Crystal & Symmetry & System & Functional & Remark & Result \\
\hline
orthorhombic SrBi2Ta2O9(100) grown on trigonal PbSb2O6(10-12) & - & - & r2SCAN+rVV10 with HSE06 band edges & - & valence band lineup (SrBi2Ta2O9 measured from PbSb2O6) -1.08 eV; conduction band lineup (SrBi2Ta2O9 measured from PbSb2O6) -0.55 eV \\
tetragonal Pr2ZnSi & P4/mmm, no. 123 & - & SevenNet-0 (machine-learned potential) & - & lowest zone-center optical phonon frequency (negative if imaginary) 47.60 1/cm \\
Mg2CdZnSe4 & I-42m & Mg vacancy & r2SCAN+rVV10 with HSE06 band edges & further charges may be stable & emission FWHM at 300 K for electron capture in charge state -1 0.39 eV \\
monoclinic V8Ga2Al & C2/m, no. 12 & - & DFT-r2SCAN & - & free-carrier plasma frequency 1.35 eV; √⟨v_F²⟩ 1.38 ×10⁵ m/s; bulk resistivity × electron mean free path 39.5 ×10⁻¹⁶ Ω m²; smallest intraband plasma frequency 1.03 eV; maximum plasma frequency 1.50 eV; resistivity × MFP along the best axis 32.1 ×10⁻¹⁶ Ω m² \\